Calculated properties

Zr2PtCo3Ge4 [P-4m2, #115] by PBEsol+DMFT → electronic heat capacity coefficient γ 15.66 mJ/(mol K²)
bulk PtSb2 by r2SCAN meta-GGA → volume change on forming from the elements -12.4 %, heat of formation -153.6 kJ/mol, energy above competing phases -72 kJ/mol, Young's modulus 175 GPa, bulk modulus 117 GPa, shear modulus 70 GPa
TaOsFeZn [Imm2, #44] by PBEsol+DMFT → electronic heat capacity coefficient γ 18.728 mJ/(mol K²)
NaBe4SbO7 [P63mc] by r2SCAN meta-GGA → isochoric heat capacity (50 K) 17 J/(mol K), isochoric heat capacity (100 K) 57 J/(mol K), isochoric heat capacity (200 K) 135 J/(mol K), isochoric heat capacity (298 K) 196 J/(mol K), isochoric heat capacity (600 K) 280 J/(mol K), isochoric heat capacity (1000 K) 307 J/(mol K)
SrSO4 [I41/amd] by PET-OMAD-S (machine-learned potential) → entropy at 298.15 K 117.84 J/(mol K) [experiment: SrSO4 (Pnma): standard entropy = 121.8 J/(mol K) (298 K)]
Sr3Au4Zn7 [C2/m, #12] by r2SCAN meta-GGA → energy above hull 31 meV/atom, cohesive energy 2.57 eV/atom, states at Fermi level 0.38 per eV per atom, unenhanced Sommerfeld coefficient 12.7 mJ/(mol K²), density 8.63 g/cm³, formation energy with spin-orbit coupling -0.481 eV/atom
CaAg2Zn9 [R-3m, #166] by r2SCAN meta-GGA → energy above hull 33 meV/atom, cohesive energy 1.91 eV/atom, states at Fermi level 0.21 per eV per atom, unenhanced Sommerfeld coefficient 6.0 mJ/(mol K²), density 7.38 g/cm³
LaNi2Ga2 [Fddd] by r2SCAN meta-GGA → energy above hull 20 meV/atom, cohesive energy 4.34 eV/atom, states at Fermi level 0.70 per eV per atom, unenhanced Sommerfeld coefficient 8.20 mJ/(mol K²), density 7.42 g/cm³
amorphous Ni64Al20P16 (at.%) by r2SCAN meta-GGA (remark: a learned potential made the glass) → vibrational entropy at 300 K 3.32 k_B per atom, zero-point energy 42.1 meV/atom
Sc6MoAs2 [P-62m, #189] by PBEsol+DMFT → electronic heat capacity coefficient γ 11.907 mJ/(mol K²)
Ti3Fe2In [P4/mmm, #123] by PBEsol+DMFT → electronic heat capacity coefficient γ 16.056 mJ/(mol K²)
amorphous Ge50S30Si20 by r²SCAN+rVV10 (remark: a learned potential made the glass) → vibrational entropy at 300 K 3.57 k_B per atom, zero-point energy 42.1 meV/atom
RuRhP [F-43m, #216] by PET-OMAD-S (machine-learned potential) → lowest optical phonon at the zone centre (negative if imaginary) 216.0 cm⁻¹, mean linear thermal expansion coefficient at 300 K 8.163 10⁻⁶/K, mean Grüneisen parameter at 300 K 1.919, heat capacity at constant pressure at 300 K 67.98 J/(mol K), entropy at 298.15 K 80.85 J/(mol K)
BaIrIn [C2/m, #12] by r2SCAN meta-GGA → energy above hull 83 meV/atom, cohesive energy 4.28 eV/atom, states at Fermi level 0.57 per eV per atom, unenhanced Sommerfeld coefficient 4.05 mJ/(mol K²), density 8.47 g/cm³, formation energy with spin-orbit coupling -0.422 eV/atom
RuPSe [P2_1/c, #14] by r2SCAN meta-GGA → isochoric heat capacity (50 K) 7.5 J/(mol K), isochoric heat capacity (100 K) 30.0 J/(mol K), isochoric heat capacity (200 K) 56.4 J/(mol K), isochoric heat capacity (298 K) 65.4 J/(mol K), isochoric heat capacity (600 K) 72.3 J/(mol K), isochoric heat capacity (1000 K) 73.8 J/(mol K)
Ni21SnB20 [Pm-3m] by r2SCAN meta-GGA → energy above hull 14 meV/atom, cohesive energy 5.59 eV/atom, states at Fermi level 0.49 per eV per atom, unenhanced Sommerfeld coefficient 48.3 mJ/(mol K²), density 7.18 g/cm³, formation energy with spin-orbit coupling -0.233 eV/atom
Cs3MnO3 [P-1, #2] by r²SCAN+U → isochoric heat capacity (50 K) 68.6 J/(mol K), isochoric heat capacity (100 K) 106.4 J/(mol K), isochoric heat capacity (200 K) 140.7 J/(mol K), isochoric heat capacity (298 K) 155.4 J/(mol K), isochoric heat capacity (600 K) 168.7 J/(mol K), isochoric heat capacity (1000 K) 172.2 J/(mol K)
Hf2Ir2Co2InGa [P-4m2] by PBEsol+DMFT → electronic heat capacity coefficient γ 24.184 mJ/(mol K²)
TiNiCo6 [I4/mmm, #139] by PBEsol+DMFT → electronic heat capacity coefficient γ 76.352 mJ/(mol K²)
MgZr2Cu2 [P4_2/mnm, #136] by r2SCAN meta-GGA → energy above hull 0.0 meV/atom, cohesive energy 4.33 eV/atom, states at Fermi level 0.70 per eV per atom, unenhanced Sommerfeld coefficient 8.30 mJ/(mol K²), density 6.18 g/cm³
Co2IrNi3Ga2 [P-4m2, #115] by PBEsol+DMFT → electronic heat capacity coefficient γ 72.240 mJ/(mol K²)
Co2PtNi3 [P3m1, #156], -2.4% (0001) biaxial strain by PBEsol+DMFT → electronic heat capacity coefficient γ 99.96 mJ/(mol K²)
V2ReSi [Ama2, #40] by r2SCAN meta-GGA → energy above hull 0.0 meV/atom, cohesive energy 5.98 eV/atom, states at Fermi level 0.50 per eV per atom, unenhanced Sommerfeld coefficient 4.76 mJ/(mol K²), density 10.1 g/cm³, formation energy with spin-orbit coupling -0.574 eV/atom
Mn2TaS6 [C2/m] by r²SCAN+rVV10 → energy above hull 30 meV/atom, cohesive energy 4.66 eV/atom, states at Fermi level 0.19 per eV per atom, unenhanced Sommerfeld coefficient 4.05 mJ/(mol K²), density 4.58 g/cm³, formation energy with spin-orbit coupling -0.910 eV/atom
FeSn2 co-doped with Ag (4 of 8 Fe sites) and In (8 of 16 Sn sites) by r2SCAN meta-GGA → volume change on forming from the elements -8.10 %, heat of formation 0.0245 eV/atom, energy above competing phases 0.047 eV/atom
Ir (iridium) [R-3m, #166] by DFT (PBEsol) → entropy at 298.15 K 36.03 J/(mol K) [experiment: Ir (fcc, Fm-3m): standard entropy = 35.48 J/(mol K) (298.15 K)]
Sc8PSe3S3 [R-3m] by r2SCAN meta-GGA → energy above hull 39 meV/atom, cohesive energy 5.29 eV/atom, states at Fermi level 0.46 per eV per atom, unenhanced Sommerfeld coefficient 16.2 mJ/(mol K²), density 4.03 g/cm³
Sc3Mg2Pd3 [P6_3/mcm, #193] by r²SCAN, harmonic, at constant volume → harmonic heat capacity at 298 K by r2SCAN 188.0 J/(mol K)
CoP [I41md] by PBEsol+DMFT → electronic heat capacity coefficient γ 5.178 mJ/(mol K²)
Mg2Ag8Au [C2/m] by r2SCAN meta-GGA → energy above hull 59 meV/atom, cohesive energy 2.81 eV/atom, states at Fermi level 0.26 per eV per atom, unenhanced Sommerfeld coefficient 6.7 mJ/(mol K²), density 9.57 g/cm³, formation energy with spin-orbit coupling -0.099 eV/atom
Tl6PuO12 [R-3, #148] by r2SCAN meta-GGA → energy above hull 37 meV/atom, cohesive energy 3.77 eV/atom, states at Fermi level 0.08 per eV per atom, unenhanced Sommerfeld coefficient 3.8 mJ/(mol K²), density 10.11 g/cm³, formation energy with spin-orbit coupling -1.147 eV/atom
VMoB2 [Pmc2_1, #26] by r2SCAN meta-GGA → energy above hull 17 meV/atom, cohesive energy 6.39 eV/atom, states at Fermi level 0.48 per eV per atom, unenhanced Sommerfeld coefficient 4.52 mJ/(mol K²), density 7.23 g/cm³